DFT results

Crystal, Symmetry, Theory, Remark, Result
LaCo3NiB, P6/mmm, PBE, -, volume of the conventional unit cell (Z = 2) 155.4 Å³
Mn8V3FeAl4, Pm-3m, PBEsol, doubtful, volume of the conventional unit cell (Z = 1) 188.0 Å³
Sr2Ni3AuZn4, Amm2, r²SCAN, -, volume of the conventional unit cell (Z = 2) 367.3 Å³
Zr2SiGe, Pmmm, PBE, doubtful, volume of the conventional unit cell 75.20 Å³; number of atoms in the cell 4; volume per atom 18.80 Å³
wurtzite InP, P63mc, GFN1-xTB (tight binding), -, volume of the conventional unit cell (Z = 2) 106.8 Å³
SnZnTe2, R3m, rev-vdW-DF2, -, volume of the conventional unit cell (hexagonal axes) 397.1 Å³; number of atoms in the cell 12; volume per atom 33.09 Å³
Y2TaNbO8, C2, r²SCAN, -, volume of the conventional unit cell (24 atoms) 295.1 Å³; volume per atom 12.30 Å³
ZrTiAu, I4mm, PBEsol, -, volume of the conventional unit cell (Z = 2) 111.0 Å³; volume per atom 18.50 Å³
magnesium chromite, P2/m, r2SCAN+U, -, volume of the conventional unit cell 70.98 Å³; number of atoms in the cell 7; volume per atom 10.14 Å³
In4SbSe3, I4/mmm, r2SCAN+rVV10, -, volume of the conventional unit cell (16 atoms) 406.2 Å³; volume per atom 25.39 Å³
Y3GaSe2, C2/c, PET-OMat-S (machine-learned potential), -, volume of the conventional unit cell (Z = 4) 594.5 Å³
NiAl3Ge3, P3m1, r²SCAN, -, volume of the conventional unit cell 1461 Å³; number of atoms in the cell 77
K3YI6, R-3, TPSSh, -, "volume of the conventional unit cell (hexagonal axes, 30 atoms) 1501 Å³"
TiSiGe, C2/m, PET-OMat-S (machine-learned potential), -, volume of the conventional unit cell (Z = 8) 368.8 Å³; volume per atom 15.37 Å³
Cs2MgSn3Se8, P2_12_12_1, r2SCAN+rVV10, -, volume of the conventional unit cell 1860 Å³; number of formula units Z 4; volume per atom 33.21 Å³
lithium disilicate, P-4, r²SCAN, -, volume of the conventional unit cell (Z = 2) 211.9 Å³
TlNbF8, Amm2, r²SCAN, -, volume of the conventional unit cell 269.0 Å³; number of atoms in the cell 20; volume per atom 13.45 Å³
Zr2S3Se, P3m1, rVV10, -, volume of the conventional unit cell 142.8 Å³; number of formula units Z 1
Bi8Te3Se3, C2/m, LDA, -, volume of the conventional unit cell 873.3 Å³; number of formula units Z 2
TlI, P21/m, LDA, -, volume of the conventional unit cell 142.2 Å³; number of formula units Z 2
AgAu2PSe4, I-42m, HSE06, -, volume of the conventional unit cell (Z = 2) 396.4 Å³
Sr2InMnO5F, Pmmm, MACE-MPA-0 (machine-learned potential), not the ground state, volume of the conventional unit cell (10 atoms) 135.3 Å³; volume per atom 13.53 Å³
VNbSe4, P2/m, PBE+D3(BJ), -, volume of the conventional unit cell 119.3 Å³; number of formula units Z 1
HfTi3Ru2, Amm2, PBEsol, -, volume of the conventional unit cell 186.8 Å³; number of formula units Z 2; volume per atom 15.56 Å³